Formula  Symmetry  Method  Result
alpha-VO(HPO₄)·2H₂O  -  r2SCAN+U+rVV10  K/G 1.49; speed of sound (longitudinal) 5.29 km s⁻¹; shear wave velocity 3.15 km s⁻¹; Debye sound velocity vD 3.48 km s⁻¹; Debye temperature θD 499 K; amorphous limit of the lattice thermal conductivity 1.5 W m-1 K-1
tetragonal Au₇GeBi₂  P4̄m2  r2SCAN meta-GGA  average Au Bader charge -0.27 e; average Ge Bader charge 0.46 e; average Bi Bader charge 0.72 e
monoclinic PtBa₂As₂  C2/m  r2SCAN+rVV10  interband part of Im ε(ω) at a photon energy of 3 eV 7.8; interband part of Im ε(ω) at a photon energy of 5 eV 6.9
β-sodium metavanadate  Pnma  r2SCAN meta-GGA  shear modulus 23 GPa; E 57 GPa